Simulation summary

crystal & space group & case & experiment & theory & result \\
\hline
Sc$_{2}$MnSe$_{2}$S$_{2}$ & Cm, monoclinic & - & - & HSE06 hybrid DFT & computed band gap E$_{g}$ 1.77 eV \\
C$_{16}$H$_{10}$FNOS & P$\bar{1}$, triclinic & - & - & r²SCAN+rVV10 & 24 component of the elastic stiffness tensor in Voigt notation 3.0 GPa; 25 component of the elastic stiffness tensor in Voigt notation 0.6 GPa; 26 component of the elastic stiffness tensor in Voigt notation -0.5 GPa; 34 component of the elastic stiffness tensor in Voigt notation 3.3 GPa; 35 component of the elastic stiffness tensor in Voigt notation 2.9 GPa; 36 component of the elastic stiffness tensor in Voigt notation -1.9 GPa \\
NaPuO$_{2}$ (sodium plutonium oxide) & C2/c, monoclinic & - & - & r²SCAN+U & net magnetic moment μ 1.25 μB per atom \\
4H-Cu & P63/mmc & - & Cu (fcc, Fm-3m): resistivity = 1.7 μΩ cm (293 K) & r2SCAN meta-GGA & a-axis resistivity at 300 K 2.0 μΩ·cm; c-axis resistivity at 300 K 1.9 μΩ·cm \\
BaAl$_{2}$O$_{4}$ (barium aluminum oxide) & Ama2, orthorhombic & - & - & r2SCAN meta-GGA & powder SHG coefficient 0.66 pm/V; largest second-harmonic generation d coefficient for all-parallel polarisations 1.05 pm/V; Miller's rule coefficient Δ 0.101 pm/V \\
VCrAl & P3m1 & - & - & r²SCAN + SOC & orbital contribution to the V magnetic moment with spins oriented along the c axis -0.016 Bohr magnetons; m$_{L}$(V) with spins along the a direction -0.016 Bohr magnetons \\
Ti$_{2}$Y$_{2}$KO$_{5}$S$_{2}$ & P4/mmm, tetragonal & - & - & r2SCAN meta-GGA & 11 component of the elastic stiffness tensor in Voigt notation 181 GPa; 12 component of the elastic stiffness tensor in Voigt notation 44.9 GPa; 13 component of the elastic stiffness tensor in Voigt notation 37.8 GPa; 33 component of the elastic stiffness tensor in Voigt notation 125 GPa; 44 component of the elastic stiffness tensor in Voigt notation 9.3 GPa; 66 component of the elastic stiffness tensor in Voigt notation 67.9 GPa \\
ScSi/Si(100) Schottky junction, with Ga segregated at the interface & - & - & - & r2SCAN meta-GGA & energy per unit interface area 0.97 J/m^2 \\
La$_{2}$Cu$_{2}$SnGe (lanthanum copper tin germanide) & P$\bar{6}$m2, hexagonal & - & - & r2SCAN meta-GGA & mean imaginary part of the interband dielectric function from 800 to 2500 nm 24 \\
MnIr2Te6 & C2/m & (100) surface, ending in Te over Ir & - & r2SCAN meta-GGA & work function 4.84 eV \\
CrMoO3 & R-3 & - & - & r²SCAN+U & vibrational Helmholtz free energy at 50 K 73 meV/atom; vibrational Helmholtz free energy at 100 K 72 meV/atom; vibrational Helmholtz free energy at 200 K 66 meV/atom; vibrational Helmholtz free energy at 298 K 54 meV/atom; vibrational Helmholtz free energy at 600 K -20 meV/atom; vibrational Helmholtz free energy at 1000 K -172 meV/atom \\
YNaSSe & R3m, rhombohedral & - & - & RPA@r²SCAN & formation enthalpy -2.12 eV atom⁻¹ \\
P-WCu$_{2}$S$_{4}$ & - & - & - & r2SCAN meta-GGA & n$_{o}$ 2.556; refractive index for light polarized along the c axis 2.085 \\
K$_{6}$GeO$_{8}$S & P2$_{1}$, monoclinic & - & - & HSE06 hybrid DFT & computed minimum direct band gap 4.67 eV; crystallographic density D$_{x}$ 2.72 g/cm^3; energy relative to competing phases 11 meV/atom \\
Zr$_{4}$Al$_{11}$Ge (zirconium aluminum germanide) & Pmmm, orthorhombic & - & - & r2SCAN meta-GGA & plasma frequency 4.22 eV; Fermi-surface rms average of v$_{F}$ 6.27 ×10⁵ m/s; product of resistivity and mean free path 19.3 ×10⁻¹⁶ Ω m²; minimum plasma frequency 3.13 eV; maximum plasma frequency 4.72 eV; product of bulk resistivity and mean free path (ρ$_{0λ}$) along the optimal axis 15.7 ×10⁻¹⁶ Ω m² \\
Nb$_{3}$Br$_{8}$ (niobium bromide) & R$\bar{3}$m, rhombohedral & - & - & r²SCAN+rVV10 & ⟨V$_{Bader}$⟩(Nb) 14.3 Å3; ⟨V$_{Bader}$⟩(Br) 30.1 Å3 \\
monoclinic HfO$_{2}$ & - & interstitial Pd (Pd$_{\mathrm{i}}$) & - & DD-RSH-CAM & ZPL position for hole capture by a center of charge +1 3.53 eV; relaxation energy for hole capture in charge state +1 1.50 eV; average vibrational quantum for hole capture by a center of charge +1 60 meV; lower-bound Huang-Rhys factor for capture of a hole by the defect with charge +1 24.8; classical nonradiative hole-trapping barrier (defect charge +1 before capture) 0.69 eV; luminescence peak if a centre of charge +1 captures a hole radiatively 2.03 eV \\
CuZnF$_{4}$ (copper zinc fluoride) & Cmmm, orthorhombic & - & - & r²SCAN+U & Zn NQCC (absolute value) 14.1 MHz; highest NQR transition frequency for Zn 3.91 MHz \\
intermetallic Ni$_{2}$Ir & Cmcm, orthorhombic & - & - & r2SCAN meta-GGA & net magnetic moment μ 0.79 μB per atom \\
SnLa$_{4}$SbTe$_{2}$ & P2/m, monoclinic & - & - & r²SCAN+rVV10 & mean imaginary part of the interband dielectric function from 800 to 2500 nm 4.8 \\
Ta2Ti2WRu3 & P4/mmm & 4 + 4 superlattice & - & GGA-PBEsol & K$_{0}$ 242 GPa \\
PtClBr$_{3}$ & Cc, monoclinic & - & - & rVV10 & lowest zone-center optical phonon frequency (negative if imaginary) 40.36 cm-1 \\
NiPdGe (nickel palladium germanide) & P4/nmm, tetragonal & - & - & r2SCAN meta-GGA & unscreened Drude plasma frequency ħω_p 3.44 eV; minimum unscreened ħω_p over polarizations 3.33 eV; lowest plasmon energy 17.78 eV; localized surface plasmon resonance quality factor −ε$_{1}$/ε$_{2}$ at 633 nm 0.09; total solar absorptance of an opaque surface 43 %; daylight transmittance of a 10 nm film 25 % \\
SrIr$_{2}$O$_{6}$ (strontium iridium oxide) & P$\bar{3}$1m, trigonal & - & - & r2SCAN meta-GGA & shear modulus 41 GPa; Young's modulus E 109 GPa \\